tetragonal AlGa2ZnY (space group I-4m2)
functional: DFT (r2SCAN)
electric field gradient Vzz at Y: 3.12 ×10²¹ V/m²
Y quadrupolar asymmetry parameter ηQ: 0.00
electric field gradient Vzz at Zn: -2.06 ×10²¹ V/m²
Zn quadrupolar asymmetry parameter ηQ: 0.00
unsigned quadrupole coupling constant (QCC) of Zn: 6.07 MHz
highest ν_NQR(Zn): 1.82 MHz

Rh3Zn3Ga (space group Cmmm)
functional: DFT (r2SCAN)
electric field gradient Vzz at Ga: 6.44 ×10²¹ V/m²
Ga quadrupolar asymmetry parameter ηQ: 0.78
unsigned quadrupole coupling constant (QCC) of Ga: 26.6 MHz
highest ν_NQR(Ga): 14.6 MHz

tetragonal Pd5ScP (space group P4/mmm)
functional: DFT (r2SCAN)
electric field gradient Vzz at Sc: -0.02 ×10²¹ V/m²
electric field gradient Vzz at P: 1.29 ×10²¹ V/m²
P quadrupolar asymmetry parameter ηQ: 0.00

tetragonal Zn2CuSbSe4 (space group I-42m)
functional: r2SCAN+rVV10
electric field gradient Vzz at Cu: -0.69 ×10²¹ V/m²
Cu quadrupolar asymmetry parameter ηQ: 0.00
unsigned quadrupole coupling constant (QCC) of Cu: 3.66 MHz
highest ν_NQR(Cu): 1.83 MHz
electric field gradient Vzz at Zn: 1.35 ×10²¹ V/m²
Zn quadrupolar asymmetry parameter ηQ: 0.00

AgNbS2 (space group P63/mmc)
functional: DFT (r2SCAN)
electric field gradient Vzz at S: 3.76 ×10²¹ V/m²
S quadrupolar asymmetry parameter ηQ: 0.00
unsigned quadrupole coupling constant (QCC) of S: 6.31 MHz
highest ν_NQR(S): 3.15 MHz

triclinic AgPH2Se4 (space group P1)
functional: DFT (r2SCAN)
electric field gradient Vzz at Ag: 2.93 ×10²¹ V/m²
Ag quadrupolar asymmetry parameter ηQ: 0.54
electric field gradient Vzz at P: -4.03 ×10²¹ V/m²
P quadrupolar asymmetry parameter ηQ: 0.74

Ba2(HF2)(PF6)F2 (space group P-1)
functional: DFT (r2SCAN)
electric field gradient Vzz at H: 0.84 ×10²¹ V/m²
H quadrupolar asymmetry parameter ηQ: 0.14
unsigned quadrupole coupling constant (QCC) of H: 0.058 MHz
highest ν_NQR(H): 0.046 MHz

hexagonal Zr4C3P (space group P63/mmc)
functional: DFT (r2SCAN)
electric field gradient Vzz at P: -1.46 ×10²¹ V/m²
P quadrupolar asymmetry parameter ηQ: 0.00